Computed values

Compound; Symmetry; Method; Result; experiment
Lu3InTe5; P21/m; r²SCAN+rVV10; calculated density 7.25 g/cm3; -
vulcanite copper(II) telluride; -; r2SCAN; "calculated density 6.57 g/cm3; cohesive energy 3.16 eV/atom; electronic density of states at the Fermi level N(E_F) 0.35 per eV per atom"; density = 7.1 g/cm³ (vulcanite, calculated from unit cell, X-ray), cohesive energy = 3 eV per atom (heats of formation)
Ti₂MoAu; Fm-3m; r2SCAN; "calculated density 10.09 g/cm3; cohesive energy 4.90 eV/atom; electronic density of states at the Fermi level N(E_F) 0.98 per eV per atom"; -
InPb; P-6m2; r2SCAN; "calculated density 9.21 g/cm3; cohesive energy 2.57 eV/atom; electronic density of states at the Fermi level N(E_F) 0.49 per eV per atom"; -